Calculated properties

Task: estimate the r2SCAN meta-GGA result for LaO6TaTi (C2, no. 5).
Answer: ΔE(VB1–VB2) 0.02 eV

Task: estimate the r2SCAN+rVV10 result for C9H13N3OSSn (P21).
Answer: b-axis hole effective mass 2.1 m_0 and hole effective mass at 5° from [101] 28 m_0

Task: estimate the r2SCAN meta-GGA result for Co3Cu2Ho (P6/mmm, no. 191).
Answer: magnitude of the Cu quadrupole coupling constant 31.1 MHz and highest-frequency Cu NQR line 15.5 MHz

Q: What does r2SCAN meta-GGA give for FePt3 (Pmmn, no. 59)?
A: The elastic tensor component C44 is 59.5 GPa, the elastic tensor component C55 is 46.1 GPa and the elastic tensor component C66 is 63.5 GPa.

Q: What does HSE06 hybrid DFT give for Sc3OS (Cmcm)?
A: The calculated energy band gap is 0.00 eV.

Task: estimate the HSE06 hybrid DFT result for Mg4S7Sn3 (Imm2, no. 44) (at p = 0.5 GPa).
Answer: calculated direct gap E_g,dir 1.091 eV

Task: estimate the HSE06 hybrid DFT result for electron transport in Al3Ho (Pm-3m, no. 221).
Answer: thermoelectric power at 300 K and a carrier density of 1e+18 cm⁻³ 0 μV K⁻¹, thermoelectric power at 300 K and a carrier density of 1e+19 cm⁻³ 0 μV K⁻¹, thermoelectric power at 300 K and a carrier density of 1e+20 cm⁻³ 1 μV K⁻¹ and thermoelectric power at 300 K and a carrier density of 1e+21 cm⁻³ 0 μV K⁻¹

Q: What does DFT-LDA give for Zn2PbGeP4 (I-4)?
A: The cell volume per atom is 20.8 Å³/atom.

Task: estimate the DFT-LDA result for ordered Ga0.125Al0.875Sb (P3m1, no. 156).
Answer: calculated energy band gap 0.47 eV

Task: estimate the r2SCAN shifted to the HSE06 gap result for Ga2O9Y4 (Pbcn, no. 60).
Answer: direct-transition absorption onset at α = 1 × 10⁴ cm⁻¹ 5.27 eV, calculated absorption onset relative to the band gap 0.06 eV, direct-transition absorption onset at α = 10 × 10⁴ cm⁻¹ 6.38 eV, optical absorption coefficient for vertical transitions at a wavelength of 589 nm 0.00 per μm and limiting efficiency of a 0.5-micrometre-thick solar cell based on the direct absorption spectrum 0.0 %

Q: What does r2SCAN meta-GGA give for CoGa4PtSc2 (Amm2, no. 38)?
A: The ρ × λ (worst axis) is 28.5 ×10⁻¹⁶ Ω m².

Q: What does HSE06 hybrid DFT give for CdCs2SnTe4 (C2/c, no. 15)?
A: The calculated energy band gap is 1.42 eV.